Simulation summary

Within r²SCAN, TaWSe2S2 (P-6m2, No. 187) is found to have a unit cell volume of 126.4 Å³, a number of atoms in the cell of 6 and a volume per atom of 21.06 Å³.
KAgF5 (C2/m, No. 12) was studied in r²SCAN, where its unit cell volume equals 206.1 Å³, its number of atoms in the cell equals 14 and its volume per atom equals 14.72 Å³.
Within LDA, Bi3FeO (Pm-3m, No. 221) (remark: not the ground state) is found to have a unit cell volume of 108.5 Å³, a number of atoms in the cell of 5 and a volume per atom of 21.70 Å³.
Within HSE06, Hf2SnO5 (P21/c, No. 14) is found to have a unit cell volume (Z = 4) of 445.4 Å³.
Within GFN1-xTB (tight binding), Be6TeSe5 (Cm, No. 8) is found to have a unit cell volume (24 atoms) of 426.8 Å³.
Within r2SCAN+rVV10, cesium dihydrogen phosphate (Fdd2, No. 43) is found to have a unit cell volume of 921.0 Å³ and a number of atoms in the cell of 64.
Ge3Si7 (I-4m2, No. 119) was studied in GFN1-xTB (tight binding), where its unit cell volume equals 451.4 Å³, its number of formula units Z equals 2 and its volume per atom equals 22.57 Å³.
Within r²SCAN, Li2BeSiTe4 (I-4) is found to have a unit cell volume of 441.0 Å³ and a number of atoms in the cell of 16.
Within r2SCAN+U+rVV10, K3VO3(OH) (P21/m) is found to have a unit cell volume of 270.2 Å³, a number of atoms in the cell of 18 and a volume per atom of 15.01 Å³.
MgHg4SeTe4 (Imm2, No. 44) was studied in PET-OMat-S (machine-learned potential), where its unit cell volume equals 697.5 Å³, its number of formula units Z equals 2 and its volume per atom equals 34.88 Å³.
Within PET-OMAD-S (machine-learned potential), Tl (P63/mmc) is found to have a unit cell volume of 57.02 Å³ and a number of atoms in the cell of 2.
Ag3Ga4 (P-1, No. 2) was studied in r²SCAN, where its unit cell volume (Z = 1) equals 122.5 Å³.
Within rev-vdW-DF2, TaNbMn2 (P4/mmm, No. 123) is found to have a unit cell volume of 56.58 Å³, a number of atoms in the cell of 4 and a volume per atom of 14.15 Å³.
ZnGeN2 (R3m) was studied in SevenNet-0+D3(BJ) (machine-learned potential), where its unit cell volume (hexagonal axes) equals 140.1 Å³ and its number of atoms in the cell equals 12.
Ti3VAl2C2 (P3m1, No. 156) was studied in HSE06, where its unit cell volume equals 104.7 Å³ and its number of atoms in the cell equals 8.
Within PET-OMat-S (machine-learned potential), K6ZnCdH10 (I-42m, No. 121) is found to have a unit cell volume (36 atoms) of 669.7 Å³.